DFT results

When Ga$_{4}$In$_{2}$Sb$_{5}$P (Cm, No. 8) is calculated with LAK (remark: doubtful: it includes the strain energy of another functional's geometry), the energy of mixing from InGa2P3 and InGa2Sb3 in the Cmc21 structure is 39.48 meV/atom.